orthorhombic vanadium disilicide (Cmcm) (on the lattice of TiSi2) was studied in DFT-PBEsol (remark: without LO-TO splitting), where its top optical phonon equals 402 cm-1.

Within DFT-HSE06, cubic ZnPd2Cu (Fm-3m) (-0.8% biaxial strain in the (110) plane) (remark: without LO-TO splitting) is found to have a top optical phonon of 217 cm-1.

Within DFT-HSE06, trigonal Ba3Au2Zn2As4 (P-3m1) (remark: without LO-TO splitting) is found to have a top optical phonon of 202 cm-1.

monoclinic Cd2Sn2AsSb3 (C2) (+3% uniaxial strain along [100]) was studied in DFT-r2SCAN (remark: without LO-TO splitting), where its top optical phonon equals 199 cm-1.

Within r2SCAN+rVV10, tetragonal thallium fluoride (P4/nmm) (remark: without LO-TO splitting) is found to have a top optical phonon of 229 cm-1.

Within DFT-r2SCAN, PtGaTaO6 (P42nm) (remark: without LO-TO splitting) is found to have a top optical phonon of 832 cm-1.

Within DFT-HSE06, MgLu3O (Pm-3m) (+2% biaxial strain in the (111) plane) (remark: without LO-TO splitting) is found to have a top optical phonon of 325 cm-1.

Within PET-OMAD-S (machine-learned potential), CdHgZnTe3 (Imm2) (remark: without LO-TO splitting) is found to have a top optical phonon of 174 cm-1.

Within DFT-r2SCAN, hexagonal gallium oxide (P6_3/mmc) (remark: without LO-TO splitting) is found to have a top optical phonon of 717 cm-1. Experiment gives Ga2O3 (β, C2/m) a highest zone-centre phonon of 763 cm⁻¹ (298 K, Ag(10), highest Raman-active mode).

Ba5Au2O8 (I4/mmm) was studied in DFT-r2SCAN (remark: without LO-TO splitting), where its top optical phonon equals 558 cm-1.

RbH2PO2 (Pnma) was studied in DFT-r2SCAN (remark: without LO-TO splitting), where its top optical phonon equals 2345 cm-1.

Within PET-OMAD-S (machine-learned potential), orthorhombic HfZr3C2N2 (Cmmm) (remark: without LO-TO splitting) is found to have a top optical phonon of 658 cm-1.

monoclinic RbMnF4·H2O (C2/c) was studied in r2SCAN+U (remark: without LO-TO splitting), where its top optical phonon equals 3588 cm-1.

TiSe2 (Fd-3m) was studied in DFT-PBEsol (remark: without LO-TO splitting), where its top optical phonon equals 305 cm-1.

tetragonal CsAgOsO4 (I-4) (on the lattice of CsNaOsO4) was studied in DFT-PBEsol (remark: without LO-TO splitting), where its top optical phonon equals 853 cm-1.

cubic Cs2NaInH6 (Fm-3m) was studied in DFT-r2SCAN (remark: without LO-TO splitting), where its top optical phonon equals 1342 cm-1.

Within r2SCAN+D4, tetragonal Zn2GaPN4 (I-4) (remark: without LO-TO splitting) is found to have a top optical phonon of 894 cm-1.

Within DFT-r2SCAN, Zn2SSe (P-4m2) (+0.8% biaxial strain in the (001) plane) (remark: without LO-TO splitting) is found to have a top optical phonon of 314 cm-1.

orthorhombic BaInSi2Ge (Imm2) was studied in DFT-PBEsol (remark: without LO-TO splitting), where its top optical phonon equals 282 cm-1.

Sr2Al2O5 (P4/mmm) was studied in CHGNet 0.3.0 (machine-learned potential) (remark: without LO-TO splitting), where its top optical phonon equals 732 cm-1.

Within DFT-HSE06, Ba3Mg2Cu2P4 (P-3m1) (on the lattice of Ba3Mg2Cu2As4) (remark: without LO-TO splitting) is found to have a top optical phonon of 332 cm-1.

orthorhombic HfZr3O8 (Pmm2) was studied in DFT-r2SCAN (remark: without LO-TO splitting), where its top optical phonon equals 952 cm-1.

Within MACE-MPA-0 (machine-learned potential), MnHgSSe (P3m1) (remark: not the ground state; without LO-TO splitting) is found to have a top optical phonon of 259 cm-1.

Within DFT-PBEsol, hexagonal Ti2Se (P6_3/mmc) (remark: without LO-TO splitting) is found to have a top optical phonon of 330 cm-1.